Simulation summary

At the r²SCAN+rVV10 level, the calcium oxide (110) (rock salt type)–iridium(111) interface (remark: this method failed a lab check: a work of adhesion's change between two substrates) shows a work of separation of 1.73 J/m², an adhesion work (no more than twice the surface energy of the metal) of 1.73 J/m² and an angle of contact of 114 degrees.
According to r²SCAN+rVV10, the vanadium nitride (110) (rock salt type)–iridium(111) interface has a work of separation of 3.94 J/m², an adhesion work (no more than twice the surface energy of the metal) of 3.94 J/m², an angle of contact of 69.2 degrees and an interfacial separation of 2.00 Å.
At the r²SCAN+rVV10 level, hexagonal Ti2AlC(0001) on body-centered cubic molybdenum(110) shows a work of separation of 4.84 J/m², a shortest film–substrate distance of 2.59 Å and a contact potential difference (CPD) of 0.11 eV.
According to r²SCAN+rVV10, B2 LiTl(110) on tetragonal tantalum dioxide (100) has a work of separation of 0.95 J/m², a shortest film–substrate distance of 1.78 Å and a contact potential difference (CPD) of -0.83 eV.